{"formula": "RuK2Cl2F4", "sg": "C2/m", "xc": "DFT (r2SCAN)", "magnetic moment [μB/formula unit]": 0.00}
{"formula": "Mn2LaGe2", "sg": "Fmmm", "xc": "r²SCAN+rVV10", "remark": "another spin order may be lower", "total magnetic moment per formula unit [μB]": 7.85}
{"formula": "NbScGe", "sg": "P4/nmm", "xc": "DFT (r2SCAN)", "net moment per formula unit [μB]": 0.62}
{"formula": "MnO", "sg": "Cmc21", "xc": "hybrid DFT (HSE06)", "total spin moment [μB/formula unit]": 0.00}